Computed values

compound; space group; method; result
hexagonal YAgAu4; P6/mmm, No. 191; DFT (r2SCAN); "ΔE_hull 74 meV atom⁻¹; E_coh per atom 3.91 eV/atom; Fermi-level density of states 0.37 per eV per atom; band-structure Sommerfeld coefficient γ_band 5.28 mJ/(mol K²); calculated density 13.83 g/cm3; formation energy E_f calculated with spin–orbit coupling (SOC) -0.463 eV/atom"
tetragonal Ca2MgAu3Ge4; P-4m2, No. 115; DFT (r2SCAN); "ΔE_hull 96 meV atom⁻¹; E_coh per atom 3.67 eV/atom; Fermi-level density of states 0.31 per eV per atom; band-structure Sommerfeld coefficient γ_band 7.3 mJ/(mol K²); calculated density 7.96 g/cm3; formation energy E_f calculated with spin–orbit coupling (SOC) -0.518 eV/atom"
FeNi4Rh4; I4/mmm; DFT (r2SCAN); "ΔE_hull 51 meV atom⁻¹; E_coh per atom 5.01 eV/atom; Fermi-level density of states 1.00 per eV per atom; band-structure Sommerfeld coefficient γ_band 21.24 mJ/(mol K²); calculated density 10.47 g/cm3"
Zr2CuSi4; Cmcm; DFT (r2SCAN); "ΔE_hull 6 meV atom⁻¹; E_coh per atom 5.45 eV/atom; Fermi-level density of states 0.27 per eV per atom; band-structure Sommerfeld coefficient γ_band 4.48 mJ/(mol K²); calculated density 5.31 g/cm3"